1. RbKZnPb (Amm2): r2SCAN shifted to the HSE06 gap calculated optical absorption onset relative to Eg 0.38 eV, direct-transition absorption onset at α = 10 × 10⁴ cm⁻¹ 1.50 eV, α at 589 nm (direct transitions only) 66 per μm, ideal solar conversion efficiency of a 0.5 micron thick PV cell without phonon-assisted absorption 8.5 %
2. NaLiSn2Br6 (R3): r2SCAN+rVV10 average Bader charge of Na 0.87 e, average Bader charge of Li 0.91 e, average Bader charge of Sn 1.20 e, average Bader charge of Br -0.70 e
3. Ba8IrPtAu2 (P2/m, no. 10): DFT (r2SCAN) calculated E_gap with SO coupling 0.00 eV
4. PdAu8Zn2 (C2/m, no. 12): DFT (r2SCAN) unscreened Drude plasma frequency ħω_p 7.43 eV, lowest principal unscreened plasma frequency 7.10 eV, negative of the ratio of the real to the imaginary part of the permittivity at 633 nm 1.2, solar absorptance at zero transmittance 24 %, luminous transmittance of a 10 nm thick film 39 %, spectral width of the indefinite-permittivity range 0.00 eV
5. Ba2PdF6 (Cmce, no. 64), electrons as charge carriers: r2SCAN + SOC (remark: The electrons are so heavy that they may hop rather than move in bands, which the calculation assumes) maximum PF/τ at 300 K 3.7 ×10¹⁰ W/(m K² s), maximum PF/τ at 600 K 2.3 ×10¹⁰ W/(m K² s), maximum PF/τ at 900 K 1.6 ×10¹⁰ W/(m K² s)
6. LiNiRhSb (P4/nmm, no. 129): DFT (r2SCAN) (remark: the magnetic order is undecided) maximum atomic magnetic moment μ_max 0.11 μ_B, magnetization 0.04 T, modulus of the electron spin polarization P(EF) 6 %, FM stabilisation energy against the most favourable competing order 1 meV per magnetic atom
7. Ti2PdIn (P21/m): DFT (r2SCAN) ρ × λ (worst axis) 39.3 ×10⁻¹⁶ Ω m²
8. La2Ag3In4Ga (P-4m2, no. 115): DFT (r2SCAN) ρ × λ (worst axis) 29.8 ×10⁻¹⁶ Ω m²
9. BaMo6Se8 Chevrel phase: DFT (r2SCAN) imaginary dielectric function ε2 (interband only) at 0.5 eV 3.9, imaginary dielectric function ε2 (interband only) at 0.75 eV 7.9, imaginary dielectric function ε2 (interband only) at 1 eV 5.7, imaginary dielectric function ε2 (interband only) at 1.25 eV 2.5, imaginary dielectric function ε2 (interband only) at 1.5 eV 2.4, imaginary dielectric function ε2 (interband only) at 2 eV 4.3
10. Mg2Si5N8 (Pmn21, no. 31): diffusion Monte Carlo on cohesion (with LDA's fixed nodes, against r2SCAN) diffusion Monte Carlo correction to the cohesive energy 0.03 eV atom⁻¹
11. lanthanum niobate (P21, no. 4): DFT (r2SCAN) G 61 GPa, Young's modulus (Y) 159 GPa
12. Sr2PtGa10 (I4/mmm): DFT (r2SCAN) main component Vzz of the EFG tensor at Sr 2.44 ×10²¹ V/m², Sr-site field-gradient asymmetry parameter 0.00, absolute value of the nuclear quadrupole coupling constant of strontium 18.0 MHz, highest nuclear quadrupole resonance frequency of strontium 3.00 MHz
13. Yb(IO3)3·2H2O (P-1, no. 2): r2SCAN+rVV10 Yb atomic magnetic moment μ(Yb) 0.95 μ_B
14. K4Na2Fe(HF2)3F6 (P2): r2SCAN+U magnetic moment per atom 0.23 μ_B/atom
15. Nb3Co4Ga2 (P-3m1, no. 164): DFT (r2SCAN) formation energy from the elements -0.22 eV atom⁻¹
16. Cr4RuRh (F-43m): DFT (r2SCAN) unscreened Drude plasma frequency ħω_p 4.50 eV, lowest-energy plasmon 11.04 eV, solar absorptance at zero transmittance 32 %, luminous transmittance of a 10 nm thick film 8 %, average imaginary part of the interband relative permittivity (800–2500 nm) 65